Computed values

According to r2SCAN+U, at the ground state's structure, Ba2LuScH2O4 (space group #152) has a Ce(III) 5d level depth below EC (est.) of 0.72 eV.